First-principles data

Formula & Space group & Method & Remark & Result \\
\hline
CoCu₃ & Pmmm & MACE-MPA-0 (machine-learned potential) & - & unit-cell volume (4 atoms) 46.78 Å³ \\
HfSnO₄ & R-3m & PET-MAD-S 1.6 (machine-learned potential) & - & volume of the conventional unit cell (hexagonal axes, Z = 3) 194.6 Å³ \\
alpha-nitrogen (N) & - & r2SCAN+D3(BJ) & doubtful: the pseudopotential, basis or grid may have caused an error & unit cell volume 157.9 Å³; number of atoms in the cell 8; volume per atom 19.74 Å³ \\
CaRu₂As₂ & I4/mmm & DFT-LDA & - & cell volume (10 atoms) 172.9 Å³; volume per atom 17.29 Å³ \\
CuZn₂AlS₄ & I-42m & B3LYP & - & unit-cell volume 321.3 Å³; number of atoms in the cell 16 \\
InGa₂P₂As & Imm2 & DFT (PBEsol) & - & volume of the unit cell (12 atoms) 271.2 Å³ \\
FrK₂I₂Cl & Cm & r2SCAN meta-GGA & - & unit-cell volume (24 atoms) 1078 Å³ \\
CaZn₂Sb₂ & P-3m1 & TPSS & - & volume of the unit cell 126.3 Å³; number of atoms in the cell 5 \\
Ti₂MoCu & P4/mmm & r2SCAN meta-GGA & - & unit cell volume (Z = 1) 60.28 Å³ \\
niobium(V) fluoride (NbF₅) & Pmc2₁ & r2SCAN+rVV10 & - & cell volume V (Z = 4) 390.7 Å³ \\
IrRh₃ & P-6m2 & AM05 & - & unit cell volume (Z = 1) 54.43 Å³; volume per atom 13.61 Å³ \\
TiVCo₂Si₂ & Pmn2₁ & MACE-MPA-0 (machine-learned potential) & - & conventional cell volume 151.6 Å³; number of atoms in the cell 12 \\
GeSSe & P3m1 & MACE-MPA-0+D3(BJ) (machine-learned potential) & - & unit-cell volume (3 atoms) 62.96 Å³; volume per atom 20.99 Å³ \\
Ta₂Ti₂Cu₃ & P3m1 & PET-MAD-S 1.6 (machine-learned potential) & - & volume of the unit cell (7 atoms) 102.8 Å³; volume per atom 14.69 Å³ \\
magnesium silicon nitride (MgSiN₂) & R-3m & DFT (PBEsol) & - & unit cell volume (hexagonal axes) 101.2 Å³; number of formula units Z 3 \\
RhPd₈Pb & Amm2 & DFT (PBE) & - & cell volume 319.8 Å³; number of formula units Z 2; volume per atom 15.99 Å³ \\
Y₄ON₃ & C2/m & r2SCAN meta-GGA & - & volume of the conventional unit cell 230.6 Å³; number of formula units Z 2 \\
IrAgCu₆ & P4/mmm & DFT (PBEsol) & - & unit cell volume (8 atoms) 99.21 Å³ \\
BaCaPBr & R-3m & DFT (PBEsol) & - & cell volume V (hexagonal axes, Z = 6) 779.9 Å³ \\
inverse Heusler Fe₂CoSi & - & DFT-LDA & - & volume of the unit cell (16 atoms) 164.1 Å³; volume per atom 10.25 Å³ \\
CuPO₄ & Pnma & r2SCAN+U & - & unit cell volume (Z = 4) 310.1 Å³ \\
MnAs₂ & Pnnm & DFT (PBEsol) & - & conventional cell volume (Z = 2) 91.97 Å³ \\
AgC₆ & P6/mmm & r2SCAN+rVV10 & - & unit cell volume (7 atoms) 91.99 Å³; volume per atom 13.14 Å³ \\
C₂HgN₂O₂ & C2/m & r2SCAN+D3(BJ) & - & volume of the unit cell 205.3 Å³; number of formula units Z 2 \\
Pb2SeTe & Imma & PET-OMAD-S (machine-learned potential) & - & unit-cell volume (32 atoms) 991.3 Å³ \\
Rh₂Al₃ & P-3m1 & MACE-MPA-0 (machine-learned potential) & - & unit cell volume 78.62 Å³; number of formula units Z 1 \\
aluminium arsenide (AlAs) & P6₃/mmc & DFT (PBE) & - & volume of the unit cell (4 atoms) 90.49 Å³ \\
Cs2Rb2MgCd3P4 & Fmm2 & r2SCAN meta-GGA & - & volume of the unit cell 1380 Å³; number of formula units Z 4 \\
GaAl₂N₃ & Cm & MACE-MPA-0 (machine-learned potential) & - & cell volume 264.4 Å³; number of formula units Z 4 \\
Cs₄BeAsP & R3m & r2SCAN meta-GGA & - & volume of the conventional unit cell (hexagonal axes, 21 atoms) 885.4 Å³; volume per atom 42.16 Å³ \\
InGaO₃ & R32 & MACE-MPA-0 (machine-learned potential) & - & unit cell volume (hexagonal axes) 346.5 Å³; number of formula units Z 6 \\
Zr2As & P4/nmm & r2SCAN+rVV10 & - & unit cell volume (Z = 2) 117.9 Å³ \\